First-principles data

BaMgAsH [P3m1] by G0W0 with the Wannier-Mott model (from r2SCAN) -> lowest zero-momentum exciton energy E$_X$ (G0W0/BSE) 3.25 eV